{"formula": "monoclinic Mg1 N3 Zr2", "sg": "C2/m, No. 12", "xc": "r2SCAN", "lowest principal plasma energy [eV]": 4.75, "middle principal plasma frequency normalised by the highest": 0.95, "solar absorption efficiency of a flat surface [%]": 51, "T_vis (daylight, 200 nm thick film) [%]": 13, "plasmonic figure of merit −ε′/ε″ at 555 nm": 0.00, "reflectance at 555 nm [%]": 8}
{"formula": "monoclinic F3 Mo1 O24 Re2 W6", "sg": "C2/m, No. 12", "xc": "r2SCAN", "lowest principal plasma energy [eV]": 2.23, "middle principal plasma frequency normalised by the highest": 0.96, "solar absorption efficiency of a flat surface [%]": 53, "plasmonic figure of merit −ε′/ε″ at 555 nm": 0.00, "reflectance at 555 nm [%]": 9}